Simulation summary

Within r2SCAN, the (101) facet of orthorhombic La7GdO12 (space group I212121, orthorhombic) (LaO2 termination above La3O3, from the bulk band edges) is found to have a surface electron affinity (EA) of 0.53 eV.

The (100) surface of CsLa2CuSe4 (space group Cmcm) (ending in CsLa2CuSe4 over CsLa2CuSe4, from the bulk band edges) was studied in r2SCAN+rVV10, where its surface electron affinity (EA) equals 3.06 eV.

The (100) facet of cubic ordered Ga0.25Al0.75P (space group P-43m, cubic) (Al (out of GaAl) termination above 2 P, from the bulk band edges) was studied in r2SCAN, where its surface electron affinity (EA) equals 3.64 eV.

The (11-20) surface of Ga3N2P (space group P3m1) (5.1 Å film) was studied in LDA, where its surface electron affinity (EA) equals 4.69 eV.

A 2D slab of monoclinic ordered Hf0.8Zr0.2S1.6Te0.4 (space group C2/m, monoclinic) (2L) was studied in r2SCAN, where its surface electron affinity (EA) equals 5.01 eV.

The (001) facet of monoclinic Bi2(SO4)3 (space group C2/c, monoclinic) (Bi termination above O, from the bulk band edges) was studied in HSE06, where its surface electron affinity (EA) equals 2.12 eV.

Within rVV10, a 2D slab of trigonal La2PbI2 (space group P-3m1, trigonal) (3L) is found to have a surface electron affinity (EA) of 4.25 eV.

The (110) surface of Ag2GaBSe4 (space group I-4) (ending in Se over AgGa, from the bulk band edges) was studied in r2SCAN, where its surface electron affinity (EA) equals 4.22 eV.

The (001) facet of tetragonal Rb2MnCl4 (space group I4/mmm, tetragonal) (Cl termination above Rb, from the bulk band edges) was studied in r2SCAN+U+rVV10, where its surface electron affinity (EA) equals 0.97 eV.

The (010) surface of Zr2WO4(PO4)2 (space group Pbcn) (ending in 2 O over 2 O (out of WO2), W (out of WO2) and 2 P, from the bulk band edges) was studied in HSE06, where its surface electron affinity (EA) equals 5.88 eV.

The (10-11) facet of rhombohedral CaMg3(CO3)4 (space group R32, rhombohedral) (O termination above O and Mg, from the bulk band edges) was studied in HSE06, where its surface electron affinity (EA) equals 1.07 eV.

The (101) facet of tetragonal ordered Mg0.5Zn0.5SiAs2 (space group I-4, tetragonal) (half a plane of As termination above Mg, from the bulk band edges) was studied in HSE06, where its surface electron affinity (EA) equals 3.04 eV.

The (11-20) facet of hexagonal Cs3B6H12Se4Br (space group P63mc, hexagonal) (Cs termination above 2 H and B2H2Se, from the bulk band edges) was studied in HSE06, where its surface electron affinity (EA) equals -0.18 eV.

The (10-11) surface of rhombohedral YOF (space group R-3m) (ending in F over Y, from the bulk band edges) was studied in HSE06, where its surface electron affinity (EA) equals 1.59 eV.

The (110) facet of monoclinic Ag2TiO3 (space group C2/c, monoclinic) (half a plane of Ag termination above O, from the bulk band edges) was studied in r2SCAN, where its surface electron affinity (EA) equals 4.00 eV.

The (110) surface of ZnIr2S4 (space group Fd-3m) (ending in S over Ir, from the bulk band edges) was studied in r2SCAN, where its surface electron affinity (EA) equals 4.66 eV.

The (11-20) surface of Ba7CaIr2O12 (space group R32) (ending in 2 Ba over 2 O, from the bulk band edges) was studied in HSE06 (remark: The ionisation energy lies outside the usual range, so it may be wrong), where its surface electron affinity (EA) equals 1.47 eV.

Within SOGGA, the (101) surface of Cu2ZnCl4 (space group I-42m) (4.7 Å film) is found to have a surface electron affinity (EA) of 3.45 eV.

Within r2SCAN+rVV10, the (0001) facet of trigonal CaMg2Bi2 (space group P-3m1, trigonal) (Mg termination above Bi, from the bulk band edges) is found to have a surface electron affinity (EA) of 2.63 eV.

The (10-1) facet of monoclinic SrAgBiSe3 (space group P21/m, monoclinic) (Sr termination above Se, from the bulk band edges) was studied in r2SCAN+rVV10, where its surface electron affinity (EA) equals 2.40 eV.

Within HSE06, the (001) surface of Cu10Hg3Zn2Sn5S20 (space group C2) (ending in half a plane of Hg over S, Cu, S, Sn, S, Cu, S, Hg, S, Cu, S, Sn and S, from the bulk band edges) is found to have a surface electron affinity (EA) of 4.66 eV.

The (011) facet of orthorhombic GaIrS (space group Pmn21, orthorhombic) (half a plane of S termination above Ga and Ir, from the bulk band edges) was studied in r2SCAN, where its surface electron affinity (EA) equals 4.73 eV.

The (110) surface of V4Co5Sb5 (space group I-4) (ending in half a plane of Sb over Co, from the bulk band edges) was studied in HSE06, where its surface electron affinity (EA) equals 3.64 eV.

Within r2SCAN+rVV10, the (101) surface of Cu2InGaTe4 (space group I-42m) (ending in Te over Cu, from the bulk band edges) is found to have a surface electron affinity (EA) of 5.07 eV.